cubic ZnRuBa2O6 (Fm-3m, cubic), [111] axis strained by +2%, remaining dimensions unchanged by DFT-HSE06 (remark: not the ground state) => spin polarisation of the electronic states near the Fermi level 100 %
Ba2CoZnSe6 (Fm-3m) by BLYP => spin polarisation of the electronic states near the Fermi level -31.71 %, largest atomic spin magnetic moment 0.751 μB
tetragonal SnFe2BaO6 (P4/mmm, tetragonal) by MS-PBEl => spin polarisation of the electronic states near the Fermi level 10.38 %, largest atomic spin magnetic moment 3.203 μB
monoclinic CoFeAs4 (P2/m, monoclinic) by OFR2 => spin polarisation of the electronic states near the Fermi level 5.87 %, largest atomic spin magnetic moment 0.490 μB